{"formula": "cesium hexafluoroantimonate", "sg": "R-3", "case": "hole carriers", "xc": "HSE06 with spin–orbit coupling", "remark": "The holes are so heavy that they may hop rather than move in bands, which the calculation assumes", "(PF/τ)_max (300 K) [×10¹⁰ W/(m K² s)]": 8.9, "(PF/τ)_max (600 K) [×10¹⁰ W/(m K² s)]": 7.8, "(PF/τ)_max (900 K) [×10¹⁰ W/(m K² s)]": 6.7}
{"formula": "strontium lanthanum gallate", "sg": "I4mm", "xc": "r²SCAN", "vibrational free energy at 50 K [meV atom⁻¹]": 53, "vibrational free energy at 100 K [meV atom⁻¹]": 51, "vibrational free energy at 200 K [meV atom⁻¹]": 39, "vibrational free energy at 298 K [meV atom⁻¹]": 19, "vibrational free energy at 600 K [meV atom⁻¹]": -82, "vibrational free energy at 1000 K [meV atom⁻¹]": -274}
{"formula": "Mg3Y2Au4", "sg": "P-3m1", "case": "(0001) surface, 9.5 Å film", "xc": "MS0", "near-Fermi-level density of states (DOS, window half-width ≈ 0.2 eV) [states/eV per atom]": 0.530}
{"formula": "BaLa2ZnO5", "sg": "I4/mcm", "case": "hole carriers", "xc": "HSE06 with spin–orbit coupling", "peak relaxation-time-normalized power factor at 300 K with S at least 100 μV K⁻¹ in absolute value [×10¹⁰ W/(m K² s)]": 8.2}
{"formula": "ScHfW4", "sg": "F-43m", "xc": "r²SCAN", "mean atoms-in-molecules (AIM) charge on Sc [e]": 1.58, "mean atoms-in-molecules (AIM) charge on Hf [e]": 1.46, "mean atoms-in-molecules (AIM) charge on W [e]": -0.76}
{"formula": "TaSeS", "sg": "R3m", "xc": "r²SCAN+rVV10", "perceptual lightness L*": 60, "a*": 2, "yellowness (b*)": -3, "CIE 1976 a,b chroma": 4}
{"formula": "MoPdGa", "sg": "P-6m2", "xc": "r²SCAN+SOC", "E_form [eV per atom]": -0.1}
{"formula": "WTeO6", "sg": "R-3", "case": "T = 600 K", "xc": "r²SCAN", "grain-interior phonon thermal conductivity parallel to a at 100 nm grain size [W m-1 K-1]": 9.0, "intragranular κ_lat along the b axis (grain size 100 nm) [W m-1 K-1]": 9.0, "intragranular κ_lat along the c axis (grain size 100 nm) [W m-1 K-1]": 11}
{"formula": "V3WCr", "sg": "C2/m", "xc": "r²SCAN", "density of electronic states at εF [per eV per atom]": 1.02}
{"formula": "Ni2RuPdAl4", "sg": "R-3m", "xc": "r²SCAN", "real relative permittivity (n² − k²) at 633 nm": -6.7, "imaginary part of the dielectric constant at a wavelength of 633 nm": 12}
{"formula": "LiCe2O3H", "sg": "Immm", "case": "(100) slab, 3.4 Å thick film", "xc": "PBEsol", "slab thickness between the outermost nuclei [Å]": 2.947, "shortest interatomic distance [Å]": 1.900}
{"formula": "Sc3In2Al2N7", "sg": "R-3m", "case": "+2% (0001) biaxial strain", "xc": "HSE06", "εzz (z normal to the (0001) plane) [%]": -0.790}
{"formula": "FeTi3Sb2(PO4)6", "sg": "R3", "xc": "r²SCAN+U", "Fe spin moment magnitude (with SOC) [Bohr magnetons]": 3.40, "total ms (with SOC) [μB per formula unit]": 6.00}
{"formula": "CuMg2GaS4", "sg": "Pmn2_1", "xc": "r²SCAN+U, scaled to measurement", "remark": "relaxed in a mixed state, so perhaps too high", "Eem(Mn²⁺) from r²SCAN+U [eV]": 2.31}
{"formula": "In2Ta2NbSe6", "sg": "R32", "xc": "r²SCAN", "Drude plasma energy ħΩ_p [eV]": 1.97, "rms band velocity at the Fermi level [×10⁵ m/s]": 3.49, "ρλ [×10⁻¹⁶ Ω m²]": 45.5, "minimum unscreened plasma frequency [eV]": 0.55, "ωp,max [eV]": 2.38, "resistivity × MFP along the best axis [×10⁻¹⁶ Ω m²]": 31.3}
{"formula": "barium hexafluorozirconate", "sg": "Fm-3m", "xc": "PET-MAD-S 1.6 (machine-learned potential)", "remark": "without LO-TO splitting", "highest phonon wavenumber at q = 0 (without LO–TO splitting) [cm⁻¹]": 601}